Sr2Au2Bi3 (C2/m) was studied in r2SCAN+rVV10, where its Im ε$_{inter}$ at ħω = 0.5 eV equals 63, its Im ε$_{inter}$ at ħω = 0.75 eV equals 45, its Im ε$_{inter}$ at ħω = 1 eV equals 31, its Im ε$_{inter}$ at ħω = 1.25 eV equals 27, its Im ε$_{inter}$ at ħω = 1.5 eV equals 25 and its Im ε$_{inter}$ at ħω = 2 eV equals 17. Within r2SCAN, Ir2TiGe (I4/mmm) is found to have an Im ε$_{inter}$ at ħω = 0.5 eV of 32, an Im ε$_{inter}$ at ħω = 0.75 eV of 31, an Im ε$_{inter}$ at ħω = 1 eV of 32, an Im ε$_{inter}$ at ħω = 1.25 eV of 29, an Im ε$_{inter}$ at ħω = 1.5 eV of 21 and an Im ε$_{inter}$ at ħω = 2 eV of 19. PbRu$_{4}$Sc$_{5}$ (P4/mmm) was studied in r2SCAN, where its Im ε$_{inter}$ at ħω = 0.5 eV equals 98, its Im ε$_{inter}$ at ħω = 0.75 eV equals 52, its Im ε$_{inter}$ at ħω = 1 eV equals 33, its Im ε$_{inter}$ at ħω = 1.25 eV equals 20, its Im ε$_{inter}$ at ħω = 1.5 eV equals 16 and its Im ε$_{inter}$ at ħω = 2 eV equals 16. Within r2SCAN, RhRuZr$_{2}$ (P4/mmm) is found to have an Im ε$_{inter}$ at ħω = 0.5 eV of 63, an Im ε$_{inter}$ at ħω = 0.75 eV of 30, an Im ε$_{inter}$ at ħω = 1 eV of 23, an Im ε$_{inter}$ at ħω = 1.25 eV of 18, an Im ε$_{inter}$ at ħω = 1.5 eV of 18 and an Im ε$_{inter}$ at ħω = 2 eV of 15. Zn2In3Ga4 (C2/m) was studied in r2SCAN, where its Im ε$_{inter}$ at ħω = 0.5 eV equals 192, its Im ε$_{inter}$ at ħω = 0.75 eV equals 126, its Im ε$_{inter}$ at ħω = 1 eV equals 95, its Im ε$_{inter}$ at ħω = 1.25 eV equals 64, its Im ε$_{inter}$ at ħω = 1.5 eV equals 42 and its Im ε$_{inter}$ at ħω = 2 eV equals 20. Ga$_{3}$Pd$_{2}$Sr$_{2}$ (C2/m) was studied in r2SCAN, where its Im ε$_{inter}$ at ħω = 0.5 eV equals 64, its Im ε$_{inter}$ at ħω = 0.75 eV equals 35, its Im ε$_{inter}$ at ħω = 1 eV equals 27, its Im ε$_{inter}$ at ħω = 1.25 eV equals 20, its Im ε$_{inter}$ at ħω = 1.5 eV equals 17 and its Im ε$_{inter}$ at ħω = 2 eV equals 13. Within r2SCAN+rVV10, AlLa$_{3}$Se$_{2}$ (Immm) is found to have an Im ε$_{inter}$ at ħω = 0.5 eV of 31, an Im ε$_{inter}$ at ħω = 0.75 eV of 30, an Im ε$_{inter}$ at ħω = 1 eV of 24, an Im ε$_{inter}$ at ħω = 1.25 eV of 19, an Im ε$_{inter}$ at ħω = 1.5 eV of 14 and an Im ε$_{inter}$ at ħω = 2 eV of 9.0. Within r2SCAN, Ag$_{10}$LaSr (Pmmm) is found to have an Im ε$_{inter}$ at ħω = 3 eV of 3.4 and an Im ε$_{inter}$ at ħω = 5 eV of 5.1. Within r2SCAN, TaZr$_{2}$ (Cm) is found to have an Im ε$_{inter}$ at ħω = 3 eV of 15 and an Im ε$_{inter}$ at ħω = 5 eV of 13. Ga$_{2}$ZnPdSc$_{4}$ (R$\bar{3}$m) was studied in r2SCAN, where its Im ε$_{inter}$ at ħω = 3 eV equals 13 and its Im ε$_{inter}$ at ħω = 5 eV equals 10. Co$_{2}$Mg$_{5}$La$_{4}$ (P2/m) was studied in r2SCAN, where its Im ε$_{inter}$ at ħω = 3 eV equals 9.7 and its Im ε$_{inter}$ at ħω = 5 eV equals 4.0. Within r2SCAN, Y$_{4}$CN (Imma) is found to have an Im ε$_{inter}$ at ħω = 0.5 eV of 23, an Im ε$_{inter}$ at ħω = 0.75 eV of 24, an Im ε$_{inter}$ at ħω = 1 eV of 13, an Im ε$_{inter}$ at ħω = 1.25 eV of 6.4, an Im ε$_{inter}$ at ħω = 1.5 eV of 6.0 and an Im ε$_{inter}$ at ħω = 2 eV of 11. Within r2SCAN, NbSi (Pnma) is found to have an Im ε$_{inter}$ at ħω = 0.5 eV of 46, an Im ε$_{inter}$ at ħω = 0.75 eV of 42, an Im ε$_{inter}$ at ħω = 1 eV of 32, an Im ε$_{inter}$ at ħω = 1.25 eV of 33, an Im ε$_{inter}$ at ħω = 1.5 eV of 26 and an Im ε$_{inter}$ at ħω = 2 eV of 20. Ga$_{2}$Ni$_{4}$Ca$_{3}$ (C2/m) was studied in r2SCAN, where its Im ε$_{inter}$ at ħω = 3 eV equals 8.6 and its Im ε$_{inter}$ at ħω = 5 eV equals 3.7. Al$_{2}$Cu$_{2}$PtNiTi$_{2}$ (P$\bar{4}$m2) was studied in r2SCAN, where its Im ε$_{inter}$ at ħω = 0.5 eV equals 5.8, its Im ε$_{inter}$ at ħω = 0.75 eV equals 32, its Im ε$_{inter}$ at ħω = 1 eV equals 47, its Im ε$_{inter}$ at ħω = 1.25 eV equals 38, its Im ε$_{inter}$ at ħω = 1.5 eV equals 24 and its Im ε$_{inter}$ at ħω = 2 eV equals 18. Within r2SCAN, Al$_{4}$Zn$_{2}$Y$_{3}$ (C2/m) is found to have an Im ε$_{inter}$ at ħω = 0.5 eV of 36, an Im ε$_{inter}$ at ħω = 0.75 eV of 25, an Im ε$_{inter}$ at ħω = 1 eV of 21, an Im ε$_{inter}$ at ħω = 1.25 eV of 26, an Im ε$_{inter}$ at ħω = 1.5 eV of 20 and an Im ε$_{inter}$ at ħω = 2 eV of 13.